When YAl3 [R-3m] is calculated with MS-B86bl, the volume of the unit cell (hexagonal axes, 12 atoms) is 231.9 Å³ and the volume per atom is 19.33 Å³.

We ran r2SCAN meta-GGA on Fr2SrF4 [I4/mmm] and found that its unit cell volume is 346.1 Å³, its number of atoms in the cell is 14 and its volume per atom is 24.72 Å³.